| crystal | symmetry | case | functional | remark | calculated electronic band gap [eV] |
|---|---|---|---|---|---|
| monoclinic BaAg2SnSe2S2 | C2 | - | DFT-HSE06 | - | 1.09 |
| trigonal TlCdInBr6 | P312 | - | DFT (LDA) | doubtful: it relaxed to a cell whose proportions differ from the given one's by over 8% | 1.81 |
| rhombohedral strontium arsenide | R-3c | - | optB88-vdW | - | 0.98 |
| rhombohedral CuInSn2O6 | R3 | - | vdW-DF-cx | - | 0.00 |
| MgCo2B2 | I4/mmm | - | LDA (VWN) | - | 0.00 |
| Cs2Mg2Zn6As5P | Fmm2 | - | DFT-HSE06 | - | 1.00 |
| triclinic NaReH2Cl8 | P-1 | - | DFT-HSE06 | - | 0.92 |
| Sr12Ca6Mg | R-3 | - | DFT-r2SCAN | - | 0.00 |
| HfSnSe4 | P-1 | P-1 order with 67% unlike pairs | HSE06+D3(BJ) | - | 0.89 |
| wolframite-type zinc tungstate | - | under uniaxial strain of +2% in the [010] direction | DFT (LDA) | - | 2.60 |
| tetragonal Ba2SrBN3 | P4/mmm | - | GW (G0W0@r2SCAN) | - | 1.97 |
| trigonal Ba2PF | P3m1 | - | DFT-HSE06 | - | 1.80 |
| NbHfS4 | P-6m2 | - | AM05+SOC | - | 0.00 |
| Nb5Pd2 | I4/mmm | (100) surface, 6.6 Å film | DFT-HSE06 | - | 0.00 |
| monoclinic ordered Ge0.125Si0.875 | Cm | biaxially strained by -0.8% in the (001) plane | DFT-HSE06 | - | 1.01 |
| Pd4CuIn3 | P4/mmm | on the lattice of Pd4CuAl3 | DFT-HSE06 | - | 0.00 |